DFT results

## strontium stannate [R$\bar{3}$c]
r2SCAN meta-GGA results
nearest neighbours (Sn–O): 2.05 Å
nearest neighbours (Sr–O): 2.52 Å

## MoP2 [Cmc21], Ag substituting for Mo, 12.5% Ag
r2SCAN meta-GGA results
lattice constant a: 3.180 Å
lattice constant b: 11.31 Å
lattice constant c: 5.048 Å
mean distance from the doped site to its 7 nearest neighbours: 2.621 Å
change in volume per atom: 2.512 %

## amorphous Ge35As33Se32
r2SCAN+rVV10 results
remark: a learned potential made the glass
mean Born charge (As): -0.22 e
mean Born charge (Ge): 1.96 e
mean Born charge (Se): -1.96 e

## W$_2$Ga$_5$ [P4/mbm]
r2SCAN meta-GGA results
mean Bader basin volume (W): 17.1 Å³
mean Bader basin volume (Ga): 15.4 Å³

## Cm$_2$ReO$_5$ [I4/m]
r2SCAN meta-GGA results
energy above hull: 7 meV/atom
cohesive energy: 6.56 eV/atom
density: 11.15 g/cm³
net moment: 0.00 μB per formula unit
formation energy with spin-orbit coupling: -2.863 eV/atom

## Ti$_3$CrB$_4$ [Pmmm]
r2SCAN with spin–orbit coupling results
orbital moments (spins along a, Cr): -0.014 μB

## YScTe [P4/nmm]
r2SCAN+rVV10 results
bulk modulus: 73 GPa

## CdSnSBr$_2$ [Cmcm]
r2SCAN+rVV10 results
calculated band gap: 2.49 eV
lab value: CdSnSBr2 (orthorhombic): band gap 2.72 eV

## MgCd$_3$S$_4$ [P$\bar{4}$3m], n-type conduction
r2SCAN with spin–orbit coupling results
highest power factor over relaxation time (300 K): 1.8 ×10¹⁰ W/(m K² s)
highest power factor over relaxation time (600 K): 5.0 ×10¹⁰ W/(m K² s)
highest power factor over relaxation time (900 K): 9.0 ×10¹⁰ W/(m K² s)

## Mg$_4$PtZn$_3$ [P4/mmm]
r2SCAN meta-GGA results
plasma frequency: 7.21 eV
rms Fermi velocity: 10.8 ×10⁵ m/s
resistivity times mean free path: 10.8 ×10⁻¹⁶ Ω m²
lowest plasma frequency: 6.76 eV
highest plasma frequency: 7.42 eV
resistivity times mean free path along best axis: 10.4 ×10⁻¹⁶ Ω m²

## Be$_2$Si [Fm$\bar{3}$m], (111) surface
r2SCAN meta-GGA results
surface energy: 0.62 J/m²

## Ca(H$_2$PO$_4$)$_2$·H$_2$O [P$\bar{1}$]
r2SCAN+rVV10 results
mean Bader charge (Ca): 1.68 e
mean Bader charge (H): 0.66 e
mean Bader charge (P): 3.88 e
mean Bader charge (O): -1.49 e

## Ca$_2$CuO$_2$Br$_2$ [I4/mmm]
r2SCAN+rVV10 results
bulk modulus: 45 GPa

## HgInSbTe [I2$_1$2$_1$2$_1$]
r2SCAN meta-GGA results
magnetic moment: 0.00 μB per atom

## MnFePt$_3$ [C2/c]
r2SCAN meta-GGA results
field gradient Vzz (Mn): -2.45 ×10²¹ V/m²
field gradient's asymmetry (Mn): 0.52
quadrupole coupling size (Mn): 19.5 MHz
highest NQR line (Mn): 5.59 MHz
field gradient Vzz (Fe): -3.00 ×10²¹ V/m²
field gradient's asymmetry (Fe): 0.55

## kotoite-type manganese orthoborate, at a temperature of 300 K
r2SCAN+U results
frequency below which heat is carried in 100 nm grains (50%): 88 cm-1
frequency below which heat is carried in 100 nm grains (90%): 230 cm-1

## Ta$_2$MoS$_6$ [C2/m]
r2SCAN+rVV10 results
colour CIELAB (L*): 69
colour CIELAB (a*): -5
colour CIELAB (b*): 0.00
colour CIELAB (C*): 5

## NiAs-type titanium arsenide
r2SCAN meta-GGA results
shear modulus: 72.6 GPa
Young's modulus: 183 GPa
Poisson ratio: 0.26
density: 5.78 g/cm³
hydrostatic bulk modulus: 123 GPa
universal anisotropy index: 0.99

## TaSbO$_5$ [C2/c]
r2SCAN meta-GGA results
rms displacement along one axis at 298 K (Ta): 0.062 Å
rms displacement along one axis at 298 K (Sb): 0.049 Å
rms displacement along one axis at 298 K (O): 0.083 Å

## hexagonal Ti$_2$AlN(0001) on monoclinic ZnSiO$_3$(100)
r2SCAN+rVV10 results
shortest distance across: 2.13 Å

## SrSiP$_2$ [I$\bar{4}$2d], holes
HSE06 with spin–orbit coupling results
highest power factor over relaxation time (with a coefficient of at least 100 microvolt per K, 900 K): 14 ×10¹⁰ W/(m K² s)

## Ca2GaAl [P4/mmm]
r2SCAN meta-GGA results
volume: 24.9 Å³ per atom

## YNb$_2$Co$_2$ [I4/mmm]
r2SCAN meta-GGA results
absorption of a small sphere in water (400 to 700 nm): 9.3 μm²/μm³
absorption of a small sphere in water (700 to 1350 nm): 5.2 μm²/μm³

## SrCa$_2$IrO$_6$ [P2$_1$/c]
r2SCAN meta-GGA results
electrons per atom (filled shells, Ir 5d): 6.0
band centre from the valence band top (filled shells, Ir 5d): -4.92 eV
electrons per atom (filled shells, O 2p): 5.1
band centre from the valence band top (filled shells, O 2p): -2.47 eV